Calculations on Hf2TiAgN (space group P4/mmm) with r²SCAN yield an energy above hull of 75 meV/atom, a cohesive energy of 5.83 eV/atom, a states at Fermi level of 0.37 per eV per atom, an unenhanced Sommerfeld coefficient of 4.40 mJ/(mol K²), a density of 10.86 g/cm³ and a formation energy with spin-orbit coupling of -0.817 eV/atom.
With r²SCAN, we obtain for Fe5Rh6Cu (space group Cmmm) an energy above hull of 0.0 meV/atom, a cohesive energy of 5.22 eV/atom, a states at Fermi level of 0.18 per eV per atom, an unenhanced Sommerfeld coefficient of 5.2 mJ/(mol K²) and a density of 9.99 g/cm³.
With PBEsol+DMFT, we obtain for CaPd2Au4 (space group I4/mmm) an electronic heat capacity coefficient γ of 5.306 mJ/(mol K²).
Calculations on TiNiSi-type MnCoGe with r²SCAN yield a heat capacity at constant pressure at 300 K of 70.8 J/(mol K), a specific heat at 300 K of 0.379 J/(g K) and an electrons part of heat capacity of 0.6 J/(mol K).
Calculations on CoV2S6 (space group C2/m) with PBEsol+DMFT yield an electronic heat capacity coefficient γ of 20.727 mJ/(mol K²).
Calculations on amorphous Al61Ca17B14Si8 oxide with r2SCAN+rVV10 (remark: a learned potential made the glass) yield a vibrational entropy at 300 K of 1.76 k_B per atom and a zero-point energy of 93.4 meV/atom.
Calculations on a (10-10)-oriented surface of ReB2-type ruthenium diboride (RuB2) (space group P63/mmc) (d_slab = 7.5 Å) with PBEsol+DMFT yield an electronic heat capacity coefficient γ of 2.349 mJ/(mol K²).
With PBEsol+DMFT, we obtain for FeSbP (space group Pmn21) an electronic heat capacity coefficient γ of 5.085 mJ/(mol K²).
With r²SCAN, we obtain for Ta3AsS3 (space group P63/m) an energy above hull of 58 meV/atom, a cohesive energy of 6.08 eV/atom, a states at Fermi level of 0.37 per eV per atom, an unenhanced Sommerfeld coefficient of 6.02 mJ/(mol K²), a density of 8.50 g/cm³ and a formation energy with spin-orbit coupling of -0.988 eV/atom.
Calculations on Sc2OSe2 (space group Pnma) with r2SCAN, harmonic yield a ratio of the lowest phonon gap's upper edge to its lower (1 if there is no gap) by r2SCAN of 1.07, a zero-point energy by r2SCAN of 43.0 meV per atom and a vibrational entropy at 298 K by r2SCAN of 140.0 J/(mol K).
With r2SCAN with the coupling to phonons, we obtain for iron monosilicide (space group Pm-3m) a Sommerfeld coefficient γ in r2SCAN, with any correction for spin-orbit coupling of 0.27 mJ/(mol K²). As measured, FeSi (cubic, P213) has a Sommerfeld coefficient of 5.1 mJ/(mol K²) (linear term below 0.1 K, from defect-induced carriers).
With r2SCAN+rVV10, we obtain for BaMgZnBi2 (space group P3m1) an energy above hull of 51 meV/atom, a cohesive energy of 2.77 eV/atom, a states at Fermi level of 0.005 per eV per atom, an unenhanced Sommerfeld coefficient of 0.060 mJ/(mol K²), a density of 6.68 g/cm³ and a formation energy with spin-orbit coupling of -0.593 eV/atom.
Calculations on V3N (space group P6322) (same cell size and shape as Co3N) with PBEsol+DMFT yield an electronic heat capacity coefficient γ of 14.192 mJ/(mol K²).
With r²SCAN, we obtain for CrNi14As (space group P4/mmm) an energy above hull of 59 meV/atom, a cohesive energy of 4.47 eV/atom, a states at Fermi level of 1.17 per eV per atom, an unenhanced Sommerfeld coefficient of 44.3 mJ/(mol K²) and a density of 9.07 g/cm³.
Calculations on vanadium dioxide (VO2) (space group I41/amd) with PBEsol+DMFT yield an electronic heat capacity coefficient γ of 37.02 mJ/(mol K²).
Calculations on Sr3Ag2Au4 (space group C2/m) with r²SCAN yield an energy above hull of 8 meV/atom, a cohesive energy of 3.40 eV/atom, a states at Fermi level of 0.31 per eV per atom, an unenhanced Sommerfeld coefficient of 6.57 mJ/(mol K²), a density of 9.19 g/cm³ and a formation energy with spin-orbit coupling of -0.634 eV/atom.